DFT results

| crystal | symmetry | system | method | result |
|---|---|---|---|---|
| AsPSiZn | I2_12_12_1 | - | r2SCAN+rVV10 | shear modulus 54 GPa; Young's modulus 134 GPa |
| Cd3Mg2S6Zn | C222 | - | r2SCAN | volume 23 Å³/atom |
| BaUTiO6 | P21/c | - | r2SCAN | hole mass (along b) 1.2 m_e; hole mass (at 3° from the normal to the ab plane) 2.2 m_e; hole mass (at 3° from a) 2.3 m_e |
| C14H10N2O | P-1 | - | r2SCAN+rVV10 | electron mass (at 16° from b) 2.7 m_e; electron mass (at 8° from the normal to the bc plane) 7.3 m_e; electron mass (at 16° from the normal to the ab plane) 8.6 m_e |
| F2O3SeZn2 | Pnma | T = 300 K | r2SCAN | frequency below which heat is carried in 100 nm grains (50%) 60 cm-1; frequency below which heat is carried in 100 nm grains (90%) 224 cm-1 |
| AuCu2Zn2 | C2/m | - | r2SCAN | shear modulus 39.3 GPa; Young's modulus 108 GPa; Poisson ratio 0.37; density 11.1 g/cm³; hydrostatic bulk modulus 138 GPa; universal anisotropy index 3.0 |
| AgMnNaTe2 | F222 | - | GAM | net magnetic moment 0.0 μB/atom |
| Na2Ca2AsP | P-4m2 | - | PET-OMat-S (machine-learned potential) | elastic constant C44 20.13 GPa; Poisson's ratio (Hill average) 0.227; longitudinal speed of sound in a polycrystal 5.220 km/s; transverse speed of sound in a polycrystal 3.101 km/s; elastic Debye temperature 340.6 K |
| Cd2Na3O6Ru | C2/m | - | HSE06 | calculated least direct gap 2.52 eV |
| C6H8Cu2I2N2 | P-1 | - | r2SCAN+rVV10 | bulk modulus 16 GPa |
| BiTeCl on MoSi2N4 | - | - | HSE06 with r2SCAN's spin-orbit shift | calculated lower sheet's gap 2.40 eV; calculated upper sheet's gap 1.54 eV |
| Mn3N9Sr8 | P2_1/c | - | r2SCAN | nearest neighbours (Mn–N) 1.68 Å; nearest neighbours (Sr–N) 2.55 Å |
| HfCo2Si2 | I4/mmm | - | r2SCAN | permittivity at 633 nm (ε1) 0.84; permittivity at 633 nm (ε2) 18 |
| I6InNa2Pu | R3 | - | r2SCAN+rVV10 | sizes of spin moments (with spin-orbit coupling, Pu) 4.77 μB; net spin moment (with spin-orbit coupling) 4.87 μB per formula unit |
| TlSc5S8 | C2/m | - | r2SCAN | volume 23 Å³/atom |
| CoGaPtSc | F-43m | - | r2SCAN | mean Bader charge (Sc) 1.57 e; mean Bader charge (Co) -0.20 e; mean Bader charge (Pt) -1.64 e; mean Bader charge (Ga) 0.26 e |
| Ba4CaO15Ti5 | P4/mmm | - | r2SCAN shifted to the HSE06 gap | refractive index at long wavelengths 2.29; electronic permittivity 5.26; refractive index at 589 nm 2.39; birefringence at long wavelengths 0.004; birefringence at 589 nm 0.005; Abbe number 16 |
| Ca2Cu2Ge | C2/c | - | r2SCAN | unscreened plasma energy of free electrons 2.04 eV; least unscreened plasma energy over polarisations 1.53 eV; lowest plasmon 12.52 eV; plasmonic quality −ε1/ε2 at 633 nm 0.25; sunlight absorbed by an opaque piece 43 %; daylight through a 10 nm film 29 % |
| Ca3Cu2Ga4 | C2/m | - | r2SCAN | interband ε2 (0.5 eV) 60; interband ε2 (0.75 eV) 42; interband ε2 (1 eV) 35; interband ε2 (1.25 eV) 24; interband ε2 (1.5 eV) 24; interband ε2 (2 eV) 16 |
| Ni5Pd3 | P4/mmm | - | r2SCAN | calculated band gap 0.0 eV |
| Ca3LaMg8 | R3m | - | r2SCAN | electron phonon coupling lambda 0.27; three lowest branches share of lambda 28 %; superconducting temperature 0.00 K; superconducting temperature anisotropic 0.00 K; Sommerfeld coefficient with phonon enhancement 22 mJ/(K² mol of formula units); states of both spins at Fermi level 0.62 per eV per atom |
| CoSi3Zr3 | C2/m | - | r2SCAN | formation energy -0.9 eV/atom |
| CoNi5 | P-6m2 | - | r2SCAN | mean interband ε2 from 800 to 2500 nm 37 |
| BaMnBr5 | C2/c | - | r2SCAN+U+rVV10 | net magnetic moment 0.0 μB/atom |